GaAl₇As₄Sb₄ (R3m), neutral V(Sb) (site 2 of 4), 48-atom cell, from the pure elements by DFT (PBEsol) → formation energy 2.57 eV